Formula & Symmetry & Method & Result \\
\hline
SrLaBi2S6 & P21/c & r2SCAN+rVV10 & cell volume (Z = 4) 992.4 Å³; volume per atom 24.81 Å³ \\
tetragonal HfZr$_2$O$_6$ & I4/mmm & DFT-PBE & cell volume 199.3 Å³; number of atoms in the cell 18 \\
CsCl-type TiFe & - & SevenNet-l3i5 (machine-learned potential) & cell volume (Z = 1) 25.82 Å³ \\
tetragonal La$_3$RhTe$_2$ & I4/mmm & PET-OMat-S (machine-learned potential) & cell volume 386.3 Å³; number of formula units Z 2 \\
tetragonal AgNiP & I4/mmm & DFT (LDA) & cell volume (12 atoms) 161.3 Å³ \\
orthorhombic AsOF & Pnma & r2SCAN+D3(BJ) & cell volume 169.7 Å³; number of atoms in the cell 12; volume per atom 14.14 Å³ \\
hexagonal Au$_2$RuTe$_3$ & P6$_3$/mmc & r2SCAN+rVV10 & cell volume (12 atoms) 319.4 Å³; volume per atom 26.62 Å³ \\
PdNi4 & C2/m & DFT-PBEsol & cell volume 113.2 Å³; number of formula units Z 2; volume per atom 11.32 Å³ \\